First-principles data

Q: What does r²SCAN+rVV10 give for TiSi2(BH4)4F8 in F-43m?
A: The cell volume V (124 atoms) is 1307 Å³.

Task: estimate the r²SCAN+U result for CoRh$_{3}$O$_{6}$ in Pc.
Answer: conventional cell volume (20 atoms) 200.6 Å³

Task: estimate the GFN1-xTB (tight binding) result for Ga3AlBP5 in R3m.
Answer: unit cell volume (hexagonal axes, Z = 3) 606.5 Å³ and volume per atom 20.22 Å³

Q: What does DFT-r2SCAN give for Ta$_{4}$NiGe in I422?
A: The volume of the conventional unit cell (12 atoms) is 193.2 Å³.

Q: What does DFT-PBEsol give for SrMgPF in P4/nmm?
A: The unit cell volume is 155.2 Å³ and the number of atoms in the cell is 8.

Q: What does PET-OMat-S (machine-learned potential) give for face-centered cubic Co?
A: The unit cell volume (4 atoms) is 43.47 Å³.

Task: estimate the DFT-r2SCAN result for ScPtZn in P-62m.
Answer: volume of the conventional unit cell 155.4 Å³ and number of atoms in the cell 9

Task: estimate the vdW-DF-cx result for HgZnO$_{2}$ in P3m1.
Answer: unit cell volume 167.3 Å³ and number of formula units Z 3

Q: What does MS-B86bl give for MgAuAgIn in F-43m?
A: The unit cell volume is 297.0 Å³ and the number of atoms in the cell is 16.

Task: estimate the SevenNet-0 (machine-learned potential) result for Ba2CaNBi in P4/mmm.
Answer: volume of the unit cell 160.3 Å³ and number of formula units Z 1

Q: What does DFT-PBEsol give for Sr$_{2}$PdGe$_{2}$ in C2/m?
A: The volume of the conventional unit cell is 502.5 Å³ and the number of formula units Z is 4.

Task: estimate the r²SCAN+rVV10 result for Na$_{2}$ZnSe$_{2}$ in Ibam.
Answer: cell volume V 462.4 Å³ and number of formula units Z 4

Task: estimate the PET-OMat-S (machine-learned potential) result for RuNi$_{4}$ in I4/m.
Answer: unit cell volume (Z = 2) 113.4 Å³

Q: What does LDA+U give for Sn2Zn2SSe3 in R3m?
A: The cell volume (hexagonal axes) is 602.5 Å³, the number of formula units Z is 3 and the volume per atom is 25.10 Å³.

Task: estimate the DFT (LDA) result for Ca$_{2}$SnSeS$_{2}$ in C2.
Answer: volume of the unit cell (Z = 4) 558.2 Å³ and volume per atom 23.26 Å³

Task: estimate the PET-MAD-S 1.6 (machine-learned potential) result for NaLi3Sr2S4 in Cm.
Answer: unit cell volume (20 atoms) 430.8 Å³

Task: estimate the PET-MAD-S 1.6 (machine-learned potential) result for Au2PdBi in P4/mmm.
Answer: unit-cell volume 77.90 Å³ and number of formula units Z 1

Task: estimate the MACE-MPA-0 (machine-learned potential) result for ZnPd$_{2}$Cu in Fm-3m.
Answer: cell volume V 224.5 Å³ and number of formula units Z 4

Q: What does r²SCAN+D3(BJ) give for Sr2LuNbO6 in P21/c?
A: The unit cell volume (Z = 2) is 272.9 Å³.

Q: What does DFT-HSE06 give for MoPt3 in P4/mmm?
A: The volume of the unit cell is 60.03 Å³, the number of formula units Z is 1 and the volume per atom is 15.01 Å³.

Q: What does HSE06+D3 give for Al$_{2}$Te$_{2}$ClBr in Cm?
A: The unit cell volume is 408.0 Å³, the number of formula units Z is 2 and the volume per atom is 34.00 Å³.

Q: What does Stillinger-Weber (force field) give for β-HgS in F-43m?
A: The unit cell volume is 201.0 Å³, the number of atoms in the cell is 8 and the volume per atom is 25.13 Å³.

Task: estimate the BEEF-vdW result for MgThI$_{6}$ in P-31m.
Answer: unit cell volume 390.4 Å³ and number of formula units Z 1

Task: estimate the DFT-r2SCAN result for CoNi$_{3}$ in R-3m.
Answer: unit cell volume (hexagonal axes) 126.5 Å³ and number of atoms in the cell 12